{"formula": "Ge2AlTaO6", "sg": "P4/mmm", "xc": "PBEsol", "volume of the unit cell (10 atoms) [Å³]": 114.2}
{"formula": "BaCuAg", "sg": "Pmma", "xc": "PBE", "volume of the unit cell [Å³]": 167.7, "number of atoms in the cell": 6}
{"formula": "scandium orthoaluminate (ScAlO3)", "sg": "R-3", "xc": "r2SCAN", "volume of the unit cell (hexagonal axes, 30 atoms) [Å³]": 300.3}
{"formula": "CaIn2Bi2", "sg": "P6_3/mmc", "xc": "r2SCAN+rVV10", "volume of the unit cell (Z = 2) [Å³]": 337.4, "volume per atom [Å³]": 33.74}
{"formula": "PaAl4", "sg": "I4/mmm", "xc": "r2SCAN", "volume of the unit cell (10 atoms) [Å³]": 190.5}
{"formula": "LaRhCuZn", "sg": "R3m", "xc": "r2SCAN", "volume of the unit cell (hexagonal axes) [Å³]": 234.7, "number of formula units Z": 3}
{"formula": "Ag2HgGeTe4", "sg": "P-42m", "xc": "r2SCAN+rVV10", "volume of the unit cell (Z = 3) [Å³]": 762.0}
{"formula": "NaAcSbH", "sg": "P-6m2", "xc": "SevenNet-l3i5+D3(BJ) (machine-learned potential)", "volume of the unit cell (Z = 1) [Å³]": 90.05}
{"formula": "Sn4PbSi3", "sg": "Pmm2", "xc": "PBE", "volume of the unit cell (8 atoms) [Å³]": 243.4}
{"formula": "Hf4NiP", "sg": "P4/mcc", "xc": "SevenNet-0 (machine-learned potential)", "volume of the unit cell (12 atoms) [Å³]": 216.0, "volume per atom [Å³]": 18.00}
{"formula": "TiAgF6", "sg": "P-1", "xc": "LDA+U", "volume of the unit cell (8 atoms) [Å³]": 98.82}
{"formula": "orthorhombic silver(I) chromate", "xc": "r2SCAN", "volume of the unit cell [Å³]": 383.6, "number of formula units Z": 4}
{"formula": "Ca4HgBr8", "sg": "C2/m", "xc": "r2SCAN+rVV10", "volume of the unit cell [Å³]": 871.5, "number of formula units Z": 2, "volume per atom [Å³]": 33.52}
{"formula": "WMo2", "sg": "I4/mmm", "xc": "PBEsol", "volume of the unit cell (Z = 2) [Å³]": 92.81}
{"formula": "Au5Sn", "sg": "C2", "xc": "PBEsol", "volume of the unit cell [Å³]": 214.6, "number of atoms in the cell": 12}
{"formula": "Ag2CdSiTeS3", "sg": "Cm", "xc": "r2SCAN+rVV10", "volume of the unit cell (Z = 2) [Å³]": 379.8, "volume per atom [Å³]": 23.74}